Formula; Symmetry; Method; Result
BeZn5S4Te2; Cm, no. 8; PBEsol; conventional cell volume (24 atoms) 503.5 Å³
Li2SrGeO2S2; C2, no. 5; r²SCAN; "cell volume V 279.5 Å³; number of formula units Z 2"
Y2GaSn2Bi; Amm2; PBE; unit cell volume (Z = 2) 321.0 Å³
In3BN4; P-43m, no. 215; r²SCAN; "conventional cell volume (Z = 1) 99.97 Å³; volume per atom 12.50 Å³"
Ba3HfTi2O9; Pmm2, no. 25; PBE; "conventional cell volume 207.3 Å³; number of atoms in the cell 15"
Ga2AlSb3; P3m1, no. 156; r2SCAN+D3(BJ); cell volume (12 atoms) 343.1 Å³
Bi2MnGaO6; Cm, no. 8; r2SCAN+U+rVV10; "cell volume V (20 atoms) 256.4 Å³; volume per atom 12.82 Å³"
MgHgZn2Se2S2; Cm, no. 8; HSE06; "cell volume 379.1 Å³; number of formula units Z 2"
alpha-trimagnesium dibismuthide; P-3m1, no. 164; HSEsol; "unit cell volume 136.1 Å³; number of formula units Z 1"
scandium sesquitelluride; R-3m, no. 166; PBE+D3(BJ); cell volume V (hexagonal axes, 15 atoms) 426.5 Å³
rubidium niobate; P42/m, no. 84; r²SCAN; "unit-cell volume 345.0 Å³; number of atoms in the cell 20"
Ti4BN3; R-3m, no. 166; vdW-DF3-opt2; "unit cell volume (hexagonal axes) 236.9 Å³; number of atoms in the cell 24"